MnMoN2 (Pbcm) by DFT (r2SCAN) => CBM effective mass 0.85 mₑ
SnP7 (P21/c) by DFT (r2SCAN) => CBM effective mass 0.75 mₑ
NaCrZr2F11 (C2/m) by r2SCAN+U => CBM effective mass 35.00 mₑ
TiZrO4 (C2/m), +3% uniaxial strain along [001] by v2-sregTM (remark: doubtful) => CBM effective mass 3.54 mₑ
La3CoO6 (Cmc21) by r2SCAN+U => CBM effective mass 23.00 mₑ
NiS2O6 (R3) by r2SCAN+U+rVV10 => CBM effective mass 29.00 mₑ
MgCdZn3Se5 (Imm2) by DFT-PBEsol => CBM effective mass 0.10 mₑ
PbTaNO2 (P4/mmm), on the lattice of BaTaNO2 by DFT (r2SCAN) (remark: doubtful) => CBM effective mass 0.51 mₑ
YIrH6 (R-3m) by vdW-DF2 (remark: doubtful) => CBM effective mass 0.79 mₑ
FrY(BH4)4 (I41/a) by DFT (r2SCAN) => CBM effective mass 2.20 mₑ
Li6TaBiO8 (Fmm2), -3% uniaxial strain along [010] by r2SCAN+SOC => CBM effective mass 1.13 mₑ
Mg3N2 (P-3m1), -3% biaxial strain in the (11-20) plane by TM => CBM effective mass 0.19 mₑ
SnGeSc4S8 (R3m), on the lattice of SnGeSc4Se8 by mBJ => CBM effective mass 1.71 mₑ
Ba2ZnO3 (Immm), +1% uniaxial strain along [100] by GLLB-SC => CBM effective mass 0.50 mₑ
ZnHfN2 (I4_1/amd) by DFT (r2SCAN) => CBM effective mass 0.39 mₑ
Na2TlInBr4 (P2/m) by LAK (remark: doubtful) => CBM effective mass 0.59 mₑ
B2 BaS, at 3 GPa by hybrid DFT (HSE06) => CBM effective mass 0.36 mₑ
NaCa2SbBr8 (P2/m) by r2SCAN+rVV10 => CBM effective mass 0.77 mₑ
Ca2YGaTe5 (Cmc2_1) by r2SCAN+rVV10 => CBM effective mass 0.28 mₑ
Ba2SrIn2P4 (C2/m) by SOGGA (remark: doubtful: the gap is so narrow that the bands may be inverted) => CBM effective mass 0.26 mₑ
MgZrN2 (P3m1) by hybrid DFT (HSE06) => CBM effective mass 0.80 mₑ
Li2SrP2O7 (R32) by DFT (r2SCAN) => CBM effective mass 0.62 mₑ
Li6PO5I (F-43m) by BEEF-vdW => CBM effective mass 0.53 mₑ
Tl2SrSnO6 (R3) by DFT (r2SCAN) => CBM effective mass 0.24 mₑ